Computed values

1. Ca₃GdNP₂ (Immm): HSEsol (remark: another spin order may be lower) net magnetic moment 7.0 μB/formula unit
2. LaYGe2 (Pmn21): PBEsol net moment per formula unit 0.00 μB
3. CaV4O9 (P4/n): HSE06 total magnetic moment 0.00 μB per formula unit
4. cristobalite-like boron phosphate: HSE06 magnetic moment 0.00 μB/formula unit
5. Cu₃Sc₂InO₆ (P6₃/mcm): r2SCAN total magnetic moment per formula unit 0.00 μB
6. Li3Cu3As2S8 (P-4): r2SCAN net magnetic moment 0.00 μB per formula unit
7. Na2PdP2 (Cmcm): r2SCAN+rVV10 magnetic moment per formula unit 0.00 μB
8. Co₃Al (P3̄m1): rev-vdW-DF2 net moment 0.00 μB/formula unit
9. C₂N₃Cl₃ (Cmc2₁): r2SCAN+D4 total spin moment per formula unit 0.00 μB
10. SrHgSbF (P4/nmm): r2SCAN net moment 0.00 μB/formula unit
11. Ti₅Fe₃C (P4/mmm): r2SCAN M_tot 0.01 μB per formula unit
12. Zn₂In₂NbN₅ (P2₁): r2SCAN magnetic moment 0.00 μB/formula unit
13. CrPd₂ (Cmcm): SOGGA (remark: not the ground state) magnetic moment 3.27 μB per formula unit
14. Fe4C2AsCl (P-6m2): LAK (remark: another spin order may be lower) total spin moment per formula unit 7.64 μB
15. K₃LuBr₆ (C2/c): r2SCAN+rVV10 magnetic moment per formula unit 0.00 μB
16. Ni₂SbTe₂ (P6₃/mmc): PBE magnetic moment 0.00 μB per formula unit